{"compound": "Re2C", "space_group": "P63/mmc", "method": "MS2", "unit cell volume [Å³]": 68.22, "number of atoms in the cell": 6}
{"compound": "ordered SrZr0.5Ti0.5O3", "space_group": "C2/m", "method": "rigid-ion Morse (force field)", "unit cell volume (20 atoms) [Å³]": 262.0}
{"compound": "CaCoO3", "space_group": "Pm-3m", "method": "PBEsol", "unit cell volume [Å³]": 50.81, "number of atoms in the cell": 5, "volume per atom [Å³]": 10.16}
{"compound": "PtNa2", "space_group": "P6_3/mmc", "method": "PET-OMat-S (machine-learned potential)", "unit cell volume [Å³]": 130.0, "number of formula units Z": 2}
{"compound": "PtPdPTe3", "space_group": "C2/m", "method": "r2SCAN+D3(BJ)-ATM", "unit cell volume [Å³]": 550.8, "number of formula units Z": 4}
{"compound": "rock-salt lanthanum mononitride", "space_group": "Fm-3m", "method": "PBE", "unit cell volume [Å³]": 149.3, "number of formula units Z": 4}
{"compound": "MgPtCuIn", "space_group": "F-43m", "method": "r2SCAN+SOC", "unit cell volume (Z = 4) [Å³]": 259.2}
{"compound": "ordered Ga0.25Al0.75As0.25P0.25Sb0.5", "space_group": "Cm", "method": "HSE06", "unit cell volume [Å³]": 404.3, "number of atoms in the cell": 16}